KLiBeTe2 (P3m1, #156); hybrid DFT (HSE06); volume of the unit cell: 135.1 Å³; number of atoms in the cell: 5; volume per atom: 27.02 Å³
SrRhZnGa (R3m, #160); DFT (r2SCAN); unit-cell volume (hexagonal axes, 12 atoms): 266.9 Å³
Ge4Mo3N9 (P-6m2, #187); DFT (r2SCAN); cell volume: 180.6 Å³; number of atoms in the cell: 16; volume per atom: 11.29 Å³
rock-salt TiN (Fm-3m, #225); GFN1-xTB (tight binding); unit cell volume: 73.33 Å³; number of atoms in the cell: 8
BaCaAl4Se4Te4 (C222, #21); MACE-MPA-0 (machine-learned potential); unit cell volume: 894.7 Å³; number of atoms in the cell: 28; volume per atom: 31.95 Å³
Ca3PbS4 (P4/mmm, #123); PET-OMAD-S (machine-learned potential); unit cell volume: 186.7 Å³; number of formula units Z: 1
CaYbZn4 (Imm2, #44); DFT (r2SCAN); unit-cell volume: 241.2 Å³; number of formula units Z: 2
TiSiN2O (Cc, #9); WC; cell volume: 282.9 Å³; number of atoms in the cell: 20
CaSiP2 (I-42d); DFT (r2SCAN); unit cell volume: 346.6 Å³; number of atoms in the cell: 16
AgSi29N40 (P1, #1); DFT (r2SCAN); volume of the conventional unit cell (70 atoms): 737.1 Å³
ZrNbVN3 (P6322); hybrid DFT (HSE06); unit cell volume (Z = 2): 129.7 Å³
MgCd2TeO6 (Fm-3m, #225); SevenNet-l3i5 (machine-learned potential); unit-cell volume: 492.2 Å³; number of formula units Z: 4
TaCrB2 (Pm, #6); DFT (PBEsol); unit cell volume (4 atoms): 38.94 Å³
HfWO4 (Pmn21); DFT (r2SCAN); unit cell volume (Z = 6): 426.2 Å³; volume per atom: 11.84 Å³
Hf3Ti5C4S2O2 (Pm, #6); MACE-MPA-0 (machine-learned potential); unit-cell volume: 197.2 Å³; number of formula units Z: 1
Ni4Al3Pt (Im-3m, #229); DFT (r2SCAN); conventional cell volume: 193.7 Å³; number of formula units Z: 2
CaZnSn (P63mc, #186); DFT (r2SCAN); unit cell volume (Z = 2): 141.5 Å³
Ti2PtCu (P4mm, #99); DFT (PBEsol); volume of the conventional unit cell (4 atoms): 58.57 Å³; volume per atom: 14.64 Å³
Cd3HgZn2S6 (Cm, #8); DFT (PBE); unit-cell volume (Z = 2): 579.7 Å³
Sn2VI6 (C2/m, #12); r2SCAN+U+rVV10; cell volume: 691.4 Å³; number of atoms in the cell: 18; volume per atom: 38.41 Å³
HfTiN2Cl2 (Pmm2); r2SCAN+rVV10; unit cell volume (6 atoms): 107.4 Å³
Ta2Mn3Ni (R-3m, #166); DFT (r2SCAN); cell volume (hexagonal axes, 18 atoms): 229.6 Å³
Ni3TeO6 (R3, #146); SevenNet-0 (machine-learned potential); cell volume V (hexagonal axes, Z = 3): 322.3 Å³
Ca2AuAg (P4/mmm); OFR2; cell volume V: 93.69 Å³; number of formula units Z: 1; volume per atom: 23.42 Å³
B2 TiOs; DFT (r2SCAN); conventional cell volume: 29.24 Å³; number of formula units Z: 1
Ce2ZrO6 (P-3m1, #164); r2SCAN+rVV10; unit cell volume (9 atoms): 112.4 Å³
baddeleyite-type ScOF; r2SCAN+rVV10; volume of the unit cell: 136.1 Å³; number of formula units Z: 4
KLi3TiO4 (I41/a, #88); r2SCAN+rVV10; unit cell volume: 1668 Å³; number of formula units Z: 16
CrMnBi2 (Pnnm, #58); DFT (PBEsol); volume of the conventional unit cell (Z = 2): 172.1 Å³
NaAlSiO4 (P213); DFT (r2SCAN); unit cell volume: 394.8 Å³; number of atoms in the cell: 28
NaBaVO4 (Cmcm, #63); DFT (r2SCAN); unit-cell volume: 478.5 Å³; number of formula units Z: 4
ScPd4ZnGa2 (I-4m2, #119); DFT (r2SCAN); unit cell volume: 483.6 Å³; number of formula units Z: 4; volume per atom: 15.11 Å³